Calculations on CdSrOS (P6<sub>3</sub>mc) with DFT (r2SCAN) yield an electron DOS effective mass of 0.27 mₑ, a conduction-band effective DOS at 300 K of 3.6e+18 cm⁻³, a ΔE to next CB of 0.87 eV, an effective mass of a hole (m*<sub>h</sub>) of 1.3 mₑ, a m<sub>dh</sub>* of 2.0 mₑ and a valence-band effective DOS at 300 K of 7e+19 cm⁻³.

Calculations on BiTlK<sub>2</sub>Cl<sub>6</sub> (R3) with r2SCAN+rVV10 yield an electron DOS effective mass of 5.2 mₑ, a conduction-band effective DOS at 300 K of 3e+20 cm⁻³, a ΔE to next CB of 0.00 eV, an effective mass of a hole (m*<sub>h</sub>) of 0.65 mₑ, a m<sub>dh</sub>* of 0.62 mₑ and a valence-band effective DOS at 300 K of 1.2e+19 cm⁻³.

With r2SCAN+rVV10, we obtain for C9H16ClCuNO8 (P-1) an electron DOS effective mass of 13 mₑ, a conduction-band effective DOS at 300 K of 1.2e+21 cm⁻³, an energy separation to the next conduction band of the same spin of 0.01 eV, an energy separation to the opposite-spin conduction band minimum of 0.74 eV, an effective mass of a hole (m*<sub>h</sub>) of 31 mₑ and a m<sub>dh</sub>* of 6.7 mₑ.

With DFT (r2SCAN), we obtain for BaSiO<sub>3</sub> (P2<sub>1</sub>/c) an electron DOS effective mass of 0.44 mₑ, a conduction-band effective DOS at 300 K of 7.3e+18 cm⁻³, a ΔE to next CB of 0.28 eV, an effective mass of a hole (m*<sub>h</sub>) of 14 mₑ, a m<sub>dh</sub>* of 11 mₑ and a valence-band effective DOS at 300 K of 9.8e+20 cm⁻³.

With r2SCAN+rVV10, we obtain for C<sub>13</sub>H<sub>19</sub>NO (Cc) an electron DOS effective mass of 1.8 mₑ, a conduction-band effective DOS at 300 K of 6.1e+19 cm⁻³, a ΔE to next CB of 0.27 eV, an effective mass of a hole (m*<sub>h</sub>) of 9.0 mₑ, a m<sub>dh</sub>* of 6.7 mₑ and a valence-band effective DOS at 300 K of 4.3e+20 cm⁻³.

Calculations on SrZnMn(PO4)2 (P-1) with r2SCAN+U yield an electron DOS effective mass of 0.51 mₑ, a conduction-band effective DOS at 300 K of 9.2e+18 cm⁻³, an energy separation to the next conduction band of the same spin of 1.15 eV, a m<sub>dh</sub>* of 20 mₑ, a valence-band effective DOS at 300 K of 2.2e+21 cm⁻³ and a separation of the two highest valence bands in the VBM spin channel of 0.02 eV.

Calculations on PbHfGe2O7 (C2) with DFT (r2SCAN) yield an electron DOS effective mass of 1.9 mₑ, a conduction-band effective DOS at 300 K of 6.6e+19 cm⁻³, a ΔE to next CB of 0.96 eV, an effective mass of a hole (m*<sub>h</sub>) of 2.5 mₑ, a m<sub>dh</sub>* of 4.6 mₑ and a valence-band effective DOS at 300 K of 2.4e+20 cm⁻³.

With DFT (r2SCAN), we obtain for EuCO<sub>3</sub>F (C2) an electron DOS effective mass of 14 mₑ, a conduction-band effective DOS at 300 K of 1.3e+21 cm⁻³, an energy separation to the next conduction band of the same spin of 0.11 eV, an energy separation to the opposite-spin conduction band minimum of 4.19 eV, an effective mass of a hole (m*<sub>h</sub>) of 13 mₑ and a m<sub>dh</sub>* of 9.8 mₑ.